Computed values

MACE-MPA-0 (machine-learned potential) run on NaBaYWO6 (F-43m) finished: unit cell volume = 596.8 Å³, number of formula units Z = 4
HSE06 hybrid DFT run on orthorhombic Ga₁₀Ge₂O₁₉ (Cmc2₁) finished: cell volume V = 1530 Å³, number of atoms in the cell = 124